DFT results

Formula	Space group	Case	Theory	Remark	Result	experiment
coesite (silicon dioxide)	-	600 K	DFT (r2SCAN)	-	lattice thermal conductivity κL of an individual 100 nm crystallite along the a axis 3.9 W m-1 K-1; phonon thermal conductivity in the b direction inside one 100 nm grain 3.1 W m-1 K-1; lattice contribution to the thermal conductivity along c within one grain of size 100 nm 3.9 W m-1 K-1	-
HfTeSe	C2/m	(100) biaxial strain, ε = +1.5%	r2SCAN+D3(BJ)	-	lowest ω_opt(Γ) (< 0 if imaginary) 54.88 cm-1	-
Nb₂Ir₂InSb	I4̄2d	-	r2SCAN+SOC	The undoped crystal's own electrons and holes change the coefficient by 10 μV/K or more up to 10¹⁸ per cm³ at 600 K and up to 10¹⁹ at 900 K, and the second set's often at heavier doping and lower temperature too. Those values, of which some even have their sign reversed, hang on the gap, and on giving electrons and holes the same relaxation time. HSE06 gives these bands a gap of 1.00 eV	intrinsic Seebeck coefficient along the a axis at room temperature -51 μV/K; intrinsic Seebeck coefficient along the a axis at 600 K -23 μV/K; intrinsic Seebeck coefficient along the a axis at 900 K -62 μV/K; c-axis Seebeck coefficient αc (undoped, T = 300 K) -466 μV/K; c-axis Seebeck coefficient αc (undoped, T = 600 K) -320 μV/K; c-axis Seebeck coefficient αc (undoped, T = 900 K) -254 μV/K	-
Co₂NiGaN	P4/mmm	-	DFT (r2SCAN)	-	saturation magnetic polarisation Js 0.48 T; Fermi-level spin polarization -51 %	-
SrLa3Pt8	R3m	-	DFT (r2SCAN)	-	worst-axis ρ0λ 18.5 ×10⁻¹⁶ Ω m²	-
ZnGa₈Al₆	P3̄	-	DFT (r2SCAN)	-	real part of the dielectric constant at a wavelength of 633 nm -37; dielectric loss factor ε″ at 633 nm wavelength 30	-
molybdenum(IV) oxide	R3m	-	hybrid DFT (HSE06)	-	optical transition energy (median) 5.081 eV	-
RbKCl₂F₁₂	R3̄	-	hybrid DFT (HSE06)	-	calculated band-gap energy 4.7 eV	-
YAl₃O₆	C2/c	(100) surface plane, 9.6 Å slab	DFT (LDA)	doubtful: it includes the strain energy of another functional's geometry	surface energy γ 2.2 J m⁻²	-
HfZrO4	Pc	Sc on Hf's site next to Ti on Hf's site, an ordered alloy	DFT (r2SCAN)	-	pairing energy (Sc_Hf[0] + Ti_Hf[0] ⇌ (Sc_Hf–Ti_Hf)[0], positive = bound) 0.12 eV; pairing energy (Sc_Hf[-1] + Ti_Hf[0] ⇌ (Sc_Hf–Ti_Hf)[-1], positive = bound) 0.07 eV; pairing energy (Sc_Hf[-1] + Ti_Hf[-1] ⇌ (Sc_Hf–Ti_Hf)[-2], positive = bound) -0.12 eV; pairing energy (Sc_Hf[-1] + Ti_Hf[-2] ⇌ (Sc_Hf–Ti_Hf)[-3], positive = bound) -0.24 eV	-
orthorhombic CsAgCl₂	-	-	GW (G0W0@r2SCAN)	-	calculated smallest valence-to-conduction band separation at the same k-point 5.06 eV; VBM quasiparticle weight Z 0.79; quasi-particle pole strength at the conduction band bottom 0.84; calculated band gap including spin-orbit coupling 4.57 eV; calculated direct band gap with SOC 5.00 eV	optical gap = 4.38 eV (powder, indirect, microcrystals grown with NaCl additive (Na/Ag = 0.5), Tauc plot)
CaRh₃Ge₂	P6/mmm	-	DFT (r2SCAN)	-	Vzz(Ge) -9.58 ×10²¹ V/m²; quadrupole asymmetry parameter for germanium 0.00; magnitude of e²qQ/h at the Ge site 45.4 MHz; highest pure quadrupole resonance frequency of germanium 7.57 MHz	-
TiZr2C2	Immm	-	SevenNet-0 (machine-learned potential)	without LO-TO splitting	ω_max(Γ) 614 cm-1	-
La₂MgZn₂	Cmmm	-	DFT (r2SCAN)	-	mean Bader basin volume V_Bader of La 27.8 Å3; mean Bader basin volume V_Bader of Mg 25.2 Å3; mean Bader basin volume V_Bader of Zn 25.9 Å3	-
hexagonal elpasolite Cs₂NaAlF₆	-	-	DFT (r2SCAN)	-	elastic shear modulus 21.2 GPa; Young's modulus E 54.2 GPa; ν 0.28; mass per unit volume 4.37 g/cm3; bulk modulus 41.3 GPa; universal elastic anisotropy (AU) 0.10	-
SrCrSnAs₂	Pbcm	-	DFT (r2SCAN)	-	calculated band-gap energy 0.0 eV	-